{"compound": "bixbyite In₂O₃", "system": "v_O-mediated N_O diffusion, q = +1", "method": "RPA+ on r2SCAN's orbitals", "remark": "this method missed its lab check", "migration barrier (in all three dimensions) [eV]": 1.67}
{"compound": "monoclinic Sn₂Ga₄Sr₃", "space_group": "C2/m, no. 12", "method": "r2SCAN", "bulk modulus [GPa]": 45}
{"compound": "monoclinic MoP₂", "space_group": "C2/m, no. 12", "system": "on the lattice of NbP2", "method": "PET-OMAD-S (machine-learned potential)", "lowest optical phonon at the zone centre (negative if imaginary) [cm⁻¹]": 169.2}
{"compound": "orthorhombic Gd₂CaO₄", "space_group": "Pnma, no. 62", "method": "r2SCAN shifted to the HSE06 gap", "refractive index at long wavelengths": 1.99, "electronic permittivity": 3.96, "refractive index at 589 nm": 2.03, "birefringence at long wavelengths": 0.034, "birefringence at 589 nm": 0.037, "Abbe number": 39}
{"compound": "trigonal Cu₃NiSr₂Si₂", "space_group": "P3m1, no. 156", "method": "r2SCAN", "energy of formation [eV/atom]": -0.4}
{"compound": "tetragonal AlGaCu₂Te₄", "space_group": "I4̄2m, no. 121", "method": "r2SCAN with spin–orbit coupling", "remark": "The undoped crystal's own electrons and holes change the coefficient by 10 μV/K or more up to 10¹⁸ per cm³ at 600 K and up to 10¹⁹ at 900 K, and the second set's often at heavier doping and lower temperature too. Those values, of which some even have their sign reversed, hang on the gap, and on giving electrons and holes the same relaxation time. r2SCAN usually makes a gap too narrow. HSE06 gives these bands a gap of 0.88 eV", "undoped conductivity over relaxation time (a, 300 K) [×10¹⁸ per Ω m s]": 0.00084, "undoped conductivity over relaxation time (a, 600 K) [×10¹⁸ per Ω m s]": 0.11, "undoped conductivity over relaxation time (a, 900 K) [×10¹⁸ per Ω m s]": 0.71, "undoped conductivity over relaxation time (c, 300 K) [×10¹⁸ per Ω m s]": 0.00066, "undoped conductivity over relaxation time (c, 600 K) [×10¹⁸ per Ω m s]": 0.082, "undoped conductivity over relaxation time (c, 900 K) [×10¹⁸ per Ω m s]": 0.53}
{"compound": "C8H6Se2", "space_group": "P21/c", "system": "at 1.5 GPa", "method": "HISS", "computed band gap [eV]": 3.2}
{"compound": "rhombohedral Cu₂PtMg₄", "space_group": "R3̄m, no. 166", "method": "r2SCAN", "bulk modulus [GPa]": 71}
{"compound": "tetragonal RuNi₄Ti₅", "space_group": "P4/mmm, no. 123", "method": "r2SCAN", "electrons per atom (filled shells, Ti 3d)": 2.9, "band centre from the Fermi level (filled shells, Ti 3d) [eV]": -2.42, "electrons per atom (filled shells, Ni 3d)": 8.8, "band centre from the Fermi level (filled shells, Ni 3d) [eV]": -2.54, "electrons per atom (filled shells, Ru 4d)": 7.4, "band centre from the Fermi level (filled shells, Ru 4d) [eV]": -3.21}
{"compound": "trigonal NiTlNaF₆", "space_group": "P3̄1c, no. 163", "method": "r2SCAN+U", "mean phonon frequency (Na) [cm-1]": 185, "mean phonon frequency (Tl) [cm-1]": 112, "mean phonon frequency (Ni) [cm-1]": 233, "mean phonon frequency (F) [cm-1]": 281}
{"compound": "CdAl4O7", "space_group": "C2/c", "system": "electrons", "method": "r2SCAN with spin–orbit coupling", "highest power factor over relaxation time (300 K) [×10¹⁰ W/(m K² s)]": 2.7, "highest power factor over relaxation time (600 K) [×10¹⁰ W/(m K² s)]": 7.5, "highest power factor over relaxation time (900 K) [×10¹⁰ W/(m K² s)]": 13}
{"compound": "tetragonal PtCo₂Hf₅", "space_group": "I4/mcm, no. 140", "method": "r2SCAN", "states at the Fermi level per eV per atom of its element (Hf 5d)": 1.10, "states at the Fermi level per eV per atom of its element (Co 3d)": 0.89, "states at the Fermi level per eV per atom of its element (Pt 5d)": 0.24}
{"compound": "monoclinic Be₂Ge₂AsP₃", "space_group": "C2, no. 5", "method": "HSE06 with spin–orbit coupling", "undoped carriers of each sign (900 K) [per cm³]": 7.8e+15}
{"compound": "monoclinic Ga₃Zn₂Cu₄", "space_group": "C2/m, no. 12", "method": "r2SCAN", "absorption of a small sphere in water (400 to 700 nm) [μm²/μm³]": 14, "absorption of a small sphere in water (700 to 1350 nm) [μm²/μm³]": 3.0}
{"compound": "triclinic PuCu₂Cl₈", "space_group": "P1̄, no. 2", "method": "r2SCAN+rVV10", "electron mass (at 14° from b) [m_e]": 7.1, "electron mass (at 20° from [111]) [m_e]": 14}
{"compound": "monoclinic TiSe₂O₆", "space_group": "P2₁/c, no. 14", "method": "r2SCAN", "electrons per atom (filled shells, Ti 3d)": 1.9, "band centre from the valence band top (filled shells, Ti 3d) [eV]": -3.43, "electrons per atom (filled shells, Se 4p)": 2.0, "band centre from the valence band top (filled shells, Se 4p) [eV]": -4.71, "electrons per atom (filled shells, O 2p)": 4.9, "band centre from the valence band top (filled shells, O 2p) [eV]": -2.57}